Calculated properties

PdInTaO<sub>6</sub> (P4<sub>2</sub>nm); DFT-r2SCAN; energy above hull 87 meV/atom; cohesive energy 5.34 eV/atom; density 7.84 g/cm³; formation energy with spin-orbit coupling -1.838 eV/atom
cesium nitrate(221) (Pnma); r2SCAN+rVV10; surface ionization energy 5.8 eV
BaScMgPt<sub>2</sub> (I-4m2); DFT-r2SCAN; quadrupole coupling size (Sc) 13.0 MHz; highest NQR line (Sc) 2.79 MHz; field gradient Vzz (Mg) 0.81 ×10²¹ V/m²; field gradient's asymmetry (Mg) 0.00; quadrupole coupling size (Mg) 3.88 MHz; highest NQR line (Mg) 1.16 MHz
Y<sub>2</sub>Ni<sub>2</sub>Al (Immm); DFT-r2SCAN (remark: metallic, and in good metals electrons carry most of the heat); bulk over shear modulus 2.59; longitudinal sound speed 5.04 km/s; transverse sound speed 2.55 km/s; mean sound speed 2.86 km/s; Debye temperature 320 K; minimum lattice thermal conductivity 0.80 W/(m K)
KTl<sub>2</sub>NpBr<sub>6</sub> (P2<sub>1</sub>/c); r2SCAN+U; other spins edge below the valence band top 1.03 eV; other spins edge above the conduction band bottom 0.41 eV
ScTaIr2 (Pm); DFT-r2SCAN; resistivity times mean free path along worst axis 16.7 ×10⁻¹⁶ Ω m²
Pt<sub>2</sub>GaB<sub>2</sub> (Cmmm); DFT-r2SCAN; density 12.62 g/cm³; energy above competing phases 320 meV/atom; cohesive energy 5.37 eV/atom; states at Fermi level 0.28 per eV per atom
GdAg<sub>2</sub>Si<sub>2</sub>(101) (I4/mmm), half a layer of Gd termination above Ag; DFT-r2SCAN; outer atoms move out from slab middle (Gd) -0.40 Å
Pd<sub>2</sub>Ni(110) (Immm), 10.8 Å film; DFT-HSE06 (remark: doubtful: it includes the strain energy of another functional's geometry); surface energy 1.0 J/m²
Fm-3m Yb(111) grown on Fm-3m CaF<sub>2</sub>(111); r2SCAN+rVV10; shortest distance across 2.34 Å; interface dipole 1.33 eV
amorphous Al70Mg30 oxide; r2SCAN+rVV10 (remark: a learned potential made the glass); density 3.059 g/cm³; Young's modulus 141.992 GPa; mean coordination of the cations 4.564; mean bond length 1.870 Å; formation energy -3.154 eV/atom
Fe<sub>6</sub>SiC<sub>2</sub>F<sub>6</sub> (P-31m); rev-vdW-DF2; net moment 0.8 μB per atom
FeNi<sub>4</sub>Rh (Amm2); DFT-r2SCAN; bulk modulus 220 GPa
Au<sub>2</sub>Al (Cmmm); DFT-HSE06; density of states within about 0.2 eV of the Fermi level 0.164 states/eV per atom
Ca<sub>3</sub>Cu<sub>3</sub>Al<sub>8</sub> (C2/m); DFT-r2SCAN; volume 18 Å³ per atom
Ta2Nb3O12 (Pbcn); DFT-r2SCAN; mean Bader basin volume (Ta) 9.3 Å³; mean Bader basin volume (Nb) 12.4 Å³; mean Bader basin volume (O) 18.4 Å³
Sr<sub>2</sub>CdF<sub>6</sub> (I4/mmm); r2SCAN+rVV10; net moment 0.0 μB per atom
Fe<sub>5</sub>Co<sub>5</sub>Al<sub>6</sub>Si<sub>4</sub> (P4/m); DFT-r2SCAN; net moment 0.0 μB per atom
Ge<sub>3</sub>Te<sub>2</sub>Se (P-3m1), selenium-site vacancy, in the growth that favours it most; r2SCAN+rVV10 with HSE06 band edges (remark: further charges may be stable); formation energy with Fermi level in mid gap 2.67 eV
C<sub>2</sub>Cl<sub>4</sub>N<sub>3</sub>P (Cmcm); GW (G₀W₀@HSE06); calculated smallest direct gap 6.540 eV
CdZn3S2Se2 (Amm2); DD-PBE0; calculated band gap 2.3 eV
Yb<sub>3</sub>Co<sub>2</sub>H<sub>12</sub> (P-3m1); DFT-r2SCAN; permittivity at 633 nm (ε1) 3.4; permittivity at 633 nm (ε2) 1.0
NbCo<sub>2</sub>Cu (P4/mmm); DFT-HSE06 (remark: doubtful: a missing or small moment may come from starting with too little spin, or none); lowest optical phonon at the zone centre (negative if imaginary) 143.7 cm⁻¹
Sc<sub>4</sub>CuZnAl<sub>2</sub> (R-3m); DFT-r2SCAN; electrons per atom (filled shells, Sc 3d) 2.0; band centre from the Fermi level (filled shells, Sc 3d) -1.72 eV; electrons per atom (filled shells, Cu 3d) 9.7; band centre from the Fermi level (filled shells, Cu 3d) -3.13 eV; electrons per atom (filled shells, Zn 3d) 9.9; band centre from the Fermi level (filled shells, Zn 3d) -7.33 eV